First-principles data

With r2SCAN+rVV10 with HSE06 band edges, we obtain for interstitial Bi (Bi_i) in Bi4Au3Y3 (space group I-43d) (at the chemical potential limit most favorable to the defect) (remark: further charges may be stable) a charge-state +5 formation energy (EF at the VB maximum) of 1.93 eV, a charge-state +4 formation energy (EF at the VB maximum) of 1.76 eV, a charge-state +3 formation energy (EF at the VB maximum) of 1.55 eV, a charge-state +2 formation energy (EF at the VB maximum) of 1.99 eV, a charge-state +1 formation energy (EF at the VB maximum) of 2.23 eV and a charge-state 0 formation energy (EF at the VB maximum) of 2.98 eV. With r2SCAN, we obtain for ZnPd14Nb (space group P4/mmm) a Zn quadrupolar coupling magnitude of 0.899 MHz and a highest pure quadrupole resonance frequency of zinc of 0.270 MHz. Calculations on positive charge carriers (holes) in AlGaO3 (space group R32) with HSE06 + spin-orbit coupling yield a largest ratio of power factor to scattering time at 300 K of 24 ×10¹⁰ W/(m K² s), a largest ratio of power factor to scattering time at 600 K of 50 ×10¹⁰ W/(m K² s) and a largest ratio of power factor to scattering time at 900 K of 59 ×10¹⁰ W/(m K² s). With AM05, we obtain for a (001) film of Ag8Cu (about 11 Å thick ({311} on the underlying cubic axes), with Au for the outermost Ag) an electron work function of 4.8 eV. With PET-OMAD-S (machine-learned potential), we obtain for cubic perovskite strontium metasilicate ((001)-plane biaxial strain: -0.5%) a strain energy Es of 0.547 meV/atom and an average in-plane stress (σxx + σyy)/2 (tensile > 0) of -1.800 GPa. Calculations on ZnSr2P2 (space group Cmc21) with r2SCAN+rVV10 yield a calculated band-gap energy of 1.1 eV. With r2SCAN+U, we obtain for BaFeTeO6 (space group P312) a mean atomic volume of 15 A^3/atom. Calculations on rutile-type ferrous fluoride with BLYP yield a lattice parameter a of 4.774 Å and a unit-cell parameter c of 3.378 Å. In the lab, FeF2 (P42/mnm) shows a = 4.697, c = 3.309 Å (rutile). Calculations on β-Al1.5Ga0.5O3/β-Al1.25Ga0.75O3 on β-Al1.5Ga0.5O3(010) with a dielectric-dependent hybrid + spin-orbit coupling yield an Ec(β-Al1.25Ga0.75O3) - Ec(β-Al1.5Ga0.5O3) of -0.184 eV, a calculated energy gap of β-Al1.5Ga0.5O3 of 7.064 eV and a calculated energy gap of β-Al1.25Ga0.75O3 of 6.810 eV. Calculations on antisite Mo on the Al sublattice (Mo_Al) in aluminum molybdate (space group Pbcn) with r2SCAN with HSE06 band edges yield a (+3/+2) charge transition level above the VBM of 1.23 eV, a (+3/+2) charge transition level below the CBM of 4.05 eV, a (+2/+1) charge transition level above the VBM of 2.10 eV, a (+2/+1) charge transition level below the CBM of 3.18 eV, a (+1/0) charge transition level above the VBM of 2.92 eV and a (+1/0) charge transition level below the CBM of 2.36 eV. Calculations on Na2Cu2S3 (space group C2/m) with r2SCAN yield a real relative permittivity (n² − k²) at 633 nm of 4.1 and an imaginary permittivity ε″ at 633 nm of 3.0. Calculations on ZrScN2 (space group R-3m) (spin-orbit: if heavy) with isotropic Eliashberg theory in r2SCAN yield a r2SCAN superconducting transition temperature from isotropic Eliashberg theory including any spin-orbit correction of 4.3 K. With BLYP, we obtain for Ag2ScYSr2S2Se4 (space group C2/m) an E_form of -1.6 eV atom⁻¹. With r2SCAN, we obtain for SnGaAu2Ba (space group I-4m2) an unscreened free-electron (Drude) plasma energy of 5.20 eV, a lowest principal unscreened plasma frequency of 3.53 eV, a ħω of the lowest plasmon of 11.27 eV, a localised surface plasmon Q factor (−ε1/ε2) for 633 nm light of 0.31, an opaque-surface solar absorptance α_sol of 36 % and a fraction of daylight transmitted by a 10-nm-thick film of 27 %. Calculations on interstitial Ge in Hf3GeO8 (space group I-42m) (in the growth that favours it most) with r2SCAN with HSE06 band edges (remark: further charges may be stable) yield a formation energy (EF = Eg/2) of 6.12 eV. Calculations on TiHf2C3 (space group P-3m1) with r2SCAN yield a Hf RMS displacement per axis at 0 K of 0.025 Å, a Ti RMS displacement per axis at 0 K of 0.038 Å and a C RMS displacement per axis at 0 K of 0.051 Å. With HSE06, we obtain for Sr2HoRuO6 (space group P21/c) an electronic part of the relative permittivity (εel) of 4.82, an optical index n of 2.19, an optical birefringence of 0.017, a reflectivity below the band gap of 0.140 and an electronic contribution to the polarizability of 18.2 Å³ per formula unit. Calculations on NbGd3O7 (space group P-1) with r2SCAN and PBEsol yield a low-frequency dielectric constant of 42. Calculations on Na4SiO4 (space group P-1) with r2SCAN yield a conduction-band effective mass of 0.49 mₑ. Calculations on Al2Ga3N2Sb3 (space group R3m) with HSE06 yield a DOS within ~0.2 eV of EF of 0.156 states/eV per atom. With PBEsol, we obtain for GaCo2Mg2 (space group Immm) a ρ of 5.264 g/cm^3, a mean nearest-neighbour (NN) spacing of 2.454 Å, a lattice parameter a of 3.840 Å, a cell length b of 4.944 Å, a unit-cell parameter c of 7.849 Å and a mean Co-site bond distance (CN = 10) of 2.595 Å. With r2SCAN, we obtain for Sc5BiSe4 (space group Immm) an optical reflectivity R at 450 nm of 27 %, an optical reflectivity R at 550 nm of 24 %, an optical reflectivity R at 633 nm of 27 % and an optical reflectivity R at 650 nm of 28 %. With r2SCAN+rVV10, we obtain for a MgCu2(110)/AlGaAs2(100) [zincblende (110)] stack (remark: this method failed a lab check: work of separation) a work of separation of 1.71 J/m². With r2SCAN+rVV10, we obtain for a neutral Rh vacancy in Cr2RhN (space group P-6m2) (36-atom cell) a DOS within ~0.4 eV of EF of 0.915 states/eV per atom. With r2SCAN + spin-orbit coupling, we obtain for BiLi3Br6 (space group C2) a valence-band spin splitting of 10 meV and an energy separation of the spin-split conduction bands of 29 meV. Calculations on Cl (space group Cmce) with QSGW yield a calculated band-gap energy of 6.5 eV. Calculations on FeCu2O4 (space group Pm) with r2SCAN+U yield a magnetic moment of 0.0 μ_B/atom. Calculations on monolayer MoSe2 supported on Mg(0001) with r2SCAN+rVV10 yield a Wad (unrelaxed) of 0.433 J/m², an interlayer spacing at the contact of 2.82 Å, a work function Φ of the contact of 3.96 eV and a vacuum-level shift ΔE_vac upon sheet adsorption of 0.453 eV. Calculations on the interface between Pd(001) and CaWO4(001) with r2SCAN+rVV10 with HSE06 band edges yield an electron barrier height of 1.76 eV. With r2SCAN+rVV10 shifted to the HSE06 gap, we obtain for CuBiCaSe3 (space group P21/m) a RI at 589 nm (almost normal to the bc plane) of 3.46, a nb(589 nm) of 3.47 and a refractive index (589 nm, 6° from c) of 3.68. With r2SCAN+U+rVV10, we obtain for (NH4)2Mn3(P2O7)2·2H2O (space group P21/c) a magnetic moment of 0.1 μ_B/atom. Calculations on SnRhFe2 (space group F-43m) with r2SCAN yield a magnetic moment of 1.4 μ_B/atom.